DFT results

Compound, Symmetry, Theory, Result
Sc2NiIrAl4, Amm2, r2SCAN, bare conduction-electron plasma energy Ep 3.97 eV; smallest eigenvalue of the unscreened plasma frequency tensor 3.20 eV; lowest plasmon energy ħω_pl 16.73 eV; localized surface plasmon resonance quality factor −ε1/ε2 at 633 nm 0.09; αs (opaque sample) 43 %; visible light transmittance of a 10 nm film 27 %
YZn11, "I4_1/amd, no. 141", r2SCAN, bare conduction-electron plasma energy Ep 4.06 eV; smallest eigenvalue of the unscreened plasma frequency tensor 3.79 eV; lowest plasmon energy ħω_pl 12.58 eV; αs (opaque sample) 33 %; visible light transmittance of a 10 nm film 8 %; width of the hyperbolic region 0.00 eV
Ca3Rh2Ga4, C2/m, r2SCAN, bare conduction-electron plasma energy Ep 3.39 eV; smallest eigenvalue of the unscreened plasma frequency tensor 1.90 eV; lowest plasmon energy ħω_pl 13.49 eV; localized surface plasmon resonance quality factor −ε1/ε2 at 633 nm 0.20; αs (opaque sample) 42 %; visible light transmittance of a 10 nm film 34 %
HfCoPtZn, F-43m, r2SCAN, bare conduction-electron plasma energy Ep 3.90 eV; lowest plasmon energy ħω_pl 14.81 eV; αs (opaque sample) 48 %; visible light transmittance of a 10 nm film 25 %; average interband dielectric loss factor ε″ over the 800–2500 nm band 24
Ca3Mg4, "I4/mmm, no. 139", r2SCAN, bare conduction-electron plasma energy Ep 5.09 eV; smallest eigenvalue of the unscreened plasma frequency tensor 4.92 eV; lowest plasmon energy ħω_pl 9.68 eV; localized surface plasmon resonance quality factor −ε1/ε2 at 633 nm 1.3; αs (opaque sample) 23 %; visible light transmittance of a 10 nm film 37 %
ordered CaIrIn1.5Al0.5, "Cm, no. 8", r2SCAN, bare conduction-electron plasma energy Ep 4.32 eV; smallest eigenvalue of the unscreened plasma frequency tensor 2.80 eV; lowest plasmon energy ħω_pl 13.21 eV; localized surface plasmon resonance quality factor −ε1/ε2 at 633 nm 0.14; αs (opaque sample) 42 %; visible light transmittance of a 10 nm film 33 %
FeCoRh4Ga2, "P4/mmm, no. 123", r2SCAN, bare conduction-electron plasma energy Ep 4.16 eV; lowest plasmon energy ħω_pl 17.03 eV; αs (opaque sample) 45 %; visible light transmittance of a 10 nm film 18 %; width of the hyperbolic region 0.00 eV; average interband dielectric loss factor ε″ over the 800–2500 nm band 22
Ca2Ag3Ga, Cm, r2SCAN, bare conduction-electron plasma energy Ep 3.79 eV; smallest eigenvalue of the unscreened plasma frequency tensor 2.89 eV; lowest plasmon energy ħω_pl 10.42 eV; localized surface plasmon resonance quality factor −ε1/ε2 at 633 nm 0.70; αs (opaque sample) 32 %; visible light transmittance of a 10 nm film 31 %